First-principles data

CrVS4 (chromium vanadium sulfide) [No. 5]; r²SCAN+rVV10; hole mass mh along the layers: 2.1 mₑ; hole density-of-states effective mass: 1.4 mₑ; valence-band effective DOS at 300 K: 4.3e+19 per cm³; energy separation to the next valence band of the same spin: 0.28 eV; energy spacing ΔE between the α- and β-spin valence-band tops: 0.16 eV
NaNpCl6 (sodium neptunium chloride) [No. 12]; r²SCAN+rVV10; hole mass mh along the layers: 6.6 mₑ; hole density-of-states effective mass: 3.7 mₑ; valence-band effective DOS at 300 K: 1.8e+20 per cm³; energy separation to the next valence band of the same spin: 0.36 eV; energy spacing ΔE between the α- and β-spin valence-band tops: 0.89 eV